Computed values

DFT-r2SCAN predicts that LaAl₄ [No. 74] has a mean Bader charge (La) of 1.13 e and a mean Bader charge (Al) of -0.28 e.
DFT-r2SCAN gives Rb2AmO4 [I4/mmm] a mean Bader charge (Rb) of 0.86 e, a mean Bader charge (Am) of 2.53 e and a mean Bader charge (O) of -1.06 e.